Simulation summary

cubic perovskite MgKF₃
functional: r2SCAN meta-GGA
magnetic moment: 0.00 μB per formula unit

hexagonal TiGaN₂ (P6₃/mmc, #194)
functional: r2SCAN meta-GGA
total magnetic moment: 0.00 μB/formula unit

orthorhombic CuGeO₃ (Pmma, #51)
functional: HSEsol
remark: in its own antiferromagnetic order
total magnetic moment: 0.00 μB/formula unit

IrCo3Ni (R3m)
functional: DFT (PBEsol)
remark: another spin order may be lower
magnetic moment: 5.79 μB/formula unit

tetragonal NiY₂O₂ (I4/mmm, #139)
functional: r2SCAN meta-GGA
remark: the magnetic order is undecided
total spin moment per formula unit: 0.00 μB

lukechangite Ce₂Na₃C₄O₁₂F
functional: r2SCAN meta-GGA
net moment: 2.00 μB/formula unit

HfVSi2O7 (C2)
functional: PBEsol+SOC
remark: other calculations of this phase find no net moment
net moment per formula unit: 3.00 μB

MoIn31Sn16SbTe15 (P1)
functional: r2SCAN+rVV10
net moment: 0.00 μB per formula unit

Cs2NiP (P-6m2)
functional: r2SCAN+rVV10
magnetic moment: 0.00 μB/formula unit

monoclinic RuV₂Si₆ (C2, #5)
functional: r2SCAN meta-GGA
net magnetic moment: 0.00 μB/formula unit

orthorhombic CdGdCsTe₃ (Cmcm, #63)
functional: r2SCAN+rVV10
total spin moment: 0.00 μB per formula unit

AsTe5 (P-3m1)
functional: r2SCAN+rVV10
total spin moment per formula unit: 0.00 μB

CaMnSi (P4/nmm)
functional: r2SCAN meta-GGA
total spin moment: 0.00 μB per formula unit

rhombohedral Ga₂Li₃ (R3̄m, #166)
functional: r2SCAN+rVV10
net moment: 0.00 μB per formula unit

hexagonal PbIr (P6₃/mmc, #194)
functional: r2SCAN meta-GGA
total magnetic moment per formula unit: 0.00 μB

tetragonal Sc₃Rb₂Cs₂F₁₃ (P4/mmm, #123)
functional: r2SCAN meta-GGA
total spin moment: 0.00 μB per formula unit